{"formula": "Hf5Ge3", "sg": "P6_3/mcm, no. 193", "case": "at 300 K", "xc": "DFT-r2SCAN", "median phonon MFP for thermal transport [nm]": 64, "κ-weighted median phonon speed [km/s]": 2.4, "median relaxation time τ of the heat carriers [ps]": 28}
{"formula": "Tm2ZnS4", "sg": "Pnma", "case": "at 600 K", "xc": "DFT-r2SCAN", "median phonon MFP for thermal transport [nm]": 56, "κ-weighted median phonon speed [km/s]": 2.2, "median relaxation time τ of the heat carriers [ps]": 26}
{"formula": "Cu2NiSiO5", "sg": "C2/m", "case": "at 600 K", "xc": "r²SCAN+U", "median phonon MFP for thermal transport [nm]": 23, "κ-weighted median phonon speed [km/s]": 3.4, "median relaxation time τ of the heat carriers [ps]": 5.8}
{"formula": "Pr2Cu2O5", "sg": "Pbam", "case": "at 300 K", "xc": "DFT-r2SCAN", "median phonon MFP for thermal transport [nm]": 7.1, "κ-weighted median phonon speed [km/s]": 2.6, "median relaxation time τ of the heat carriers [ps]": 2.9}
{"formula": "Dy3ReO7", "sg": "C222_1, no. 20", "case": "at 600 K", "xc": "DFT-r2SCAN", "median phonon MFP for thermal transport [nm]": 12, "κ-weighted median phonon speed [km/s]": 2.6, "median relaxation time τ of the heat carriers [ps]": 4.0}
{"formula": "Mg3MoN4", "sg": "C2/m, no. 12", "case": "at 300 K", "xc": "DFT-r2SCAN", "median phonon MFP for thermal transport [nm]": 110, "κ-weighted median phonon speed [km/s]": 4.1, "median relaxation time τ of the heat carriers [ps]": 21}
{"formula": "LaCuTe2", "sg": "P2/m, no. 10", "case": "at 300 K", "xc": "r²SCAN+rVV10", "median phonon MFP for thermal transport [nm]": 39, "κ-weighted median phonon speed [km/s]": 1.7, "median relaxation time τ of the heat carriers [ps]": 21}
{"formula": "BaY2GeN4", "sg": "Cmcm, no. 63", "case": "at 600 K", "xc": "DFT-r2SCAN", "median phonon MFP for thermal transport [nm]": 18, "κ-weighted median phonon speed [km/s]": 3.1, "median relaxation time τ of the heat carriers [ps]": 6.3}
{"formula": "Bi2OSe2", "sg": "P4/nmm, no. 129", "case": "at 300 K", "xc": "r²SCAN+rVV10", "median phonon MFP for thermal transport [nm]": 5.3, "κ-weighted median phonon speed [km/s]": 1.7, "median relaxation time τ of the heat carriers [ps]": 3.4}
{"formula": "Co2FeSnO6", "sg": "R3, no. 146", "case": "at 600 K", "xc": "r²SCAN+U", "median phonon MFP for thermal transport [nm]": 35, "κ-weighted median phonon speed [km/s]": 3.7, "median relaxation time τ of the heat carriers [ps]": 8.7}
{"formula": "Cu2ZnGeSe2S2", "sg": "Fmm2", "case": "at 600 K", "xc": "DFT-r2SCAN", "median phonon MFP for thermal transport [nm]": 64, "κ-weighted median phonon speed [km/s]": 2.5, "median relaxation time τ of the heat carriers [ps]": 22}
{"formula": "ScAlIrO6", "sg": "P-31c", "case": "at 600 K", "xc": "DFT-r2SCAN", "median phonon MFP for thermal transport [nm]": 23, "κ-weighted median phonon speed [km/s]": 3.3, "median relaxation time τ of the heat carriers [ps]": 5.6}